r2SCAN predicts that Pd4Ti2HfSb4 in Ama2 has a unit cell volume (Z = 4) of 951.9 Å³.
r2SCAN+rVV10 gives Rb3Sc2TiTe6 in C2/m a volume of the conventional unit cell of 792.0 Å³, a number of formula units Z of 2 and a volume per atom of 33.00 Å³.
SevenNet-0 (machine-learned potential) predicts that Ni3Pd in Pmmm has a unit-cell volume of 48.21 Å³ and a number of atoms in the cell of 4.
r2SCAN gives Ru3V in P6_3/mmc a volume of the conventional unit cell (Z = 2) of 107.4 Å³.
PBE predicts that Ni2Si in P-62m has a unit cell volume (9 atoms) of 99.90 Å³.
r2SCAN predicts that La2RbSe3 in P6_3/mmc has a unit cell volume of 385.2 Å³ and a number of formula units Z of 2.
PBEsol predicts that ZrPtS2Te2 in Cm has a volume of the conventional unit cell (24 atoms) of 569.1 Å³ and a volume per atom of 23.71 Å³.
PBEsol gives BiSbGeO5 in Cm a conventional cell volume (32 atoms) of 456.7 Å³.